[r²SCAN] monoclinic O15 Pb5 Ti1 Zr4 (Cm): formation energy = -2.67 eV per atom
[r²SCAN] tetragonal Ir1 Mg1 Rh1 Ta1 (I-4m2): reflectance (450 nm) = 47 %, reflectance (550 nm) = 49 %, reflectance (633 nm) = 51 %, reflectance (650 nm) = 51 %
[r²SCAN+U] monoclinic Cl1 Li2 O2 V1 (C2/m): density = 3.38 g/cm³, energy above competing phases = 133 meV/atom
[Stillinger-Weber (force field)] Hg2Zn3Se4Te (R3m), +1% biaxial strain in the (0001) plane: lowest optical phonon at the zone centre (negative if imaginary) = 30.82 cm⁻¹
[HSE] ilmenite NaSbO3 (R-3): calculated band gap = 4.69 eV [lab value: band gap 3.6 eV (ilmenite)]
[r²SCAN] Y5Ge2O12 (C2/m): rms displacement along one axis at 298 K (Y) = 0.064 Å, rms displacement along one axis at 298 K (Ge) = 0.063 Å, rms displacement along one axis at 298 K (O) = 0.073 Å
[r²SCAN+SOC] BaWTeO5F2 (P21/c): valence spin splitting = 0.00 meV, valence spin splitting coefficient α = 0.00 eV Å, conduction spin splitting = 0.00 meV, conduction spin splitting coefficient α = 0.00 eV Å
[r²SCAN] rhombohedral Co1 Ga4 Ru2 Y1 (R-3m): elastic constant (C11) = 259 GPa, elastic constant (C12) = 115 GPa, elastic constant (C13) = 74.9 GPa, elastic constant (C33) = 142 GPa, elastic constant (C44) = 66.0 GPa, elastic constant (C14) = -37.7 GPa
[r²SCAN+rVV10 with HSE06 band edges] AlInP2(001) [P-4m2] [zincblende (100)] on top of TiO2(100) [P4_2/mnm]: valence offset (film less substrate) = 2.32 eV, conduction offset (film less substrate) = 1.13 eV
[r²SCAN] Rb3InSi5O12(OH)2 (Cc): shear modulus = 28.6 GPa, Young's modulus = 71.5 GPa, Poisson ratio = 0.25, density = 3.43 g/cm³, hydrostatic bulk modulus = 44.7 GPa, universal anisotropy index = 1.3
[r²SCAN+rVV10] KGdS2 (R-3m), at 300 K: lattice thermal conductivity (a) = 6.1 W/(m K), lattice thermal conductivity (b) = 6.1 W/(m K), lattice thermal conductivity (c) = 2.8 W/(m K)
[r²SCAN] orthorhombic Al1 Mg1 S4 Ti1 (Imma): formation energy = -1.46 eV per atom
[r²SCAN+rVV10] trigonal Be2 Mg1 Te5 Zn2 (P3m1): volume = 25.8 Å³ per atom
[r²SCAN with HSE06 band edges] Rb2Bi2(SeO3)3F2 (Cm), Cl on O's site, site 4b at 0.31 0.22 0.04 (remark: further charges may be stable): transition level above valence band (+1/0) = 2.04 eV, transition level below conduction band (+1/0) = 2.48 eV, transition level above valence band (0/-1) = 2.62 eV, transition level below conduction band (0/-1) = 1.90 eV
[r²SCAN] monoclinic Ag1 Bi3 O6 (P2_1/c): distance to the next valence band = 0.00 eV
[GGA-PBEsol] trigonal Cr2 Fe1 (P-3m1), pressure: 2.5 GPa: density of states within about 0.2 eV of the Fermi level = 1.350 states/eV per atom, spin polarisation near the Fermi level = 58.80 %, largest spin moment on one atom = 1.071 μB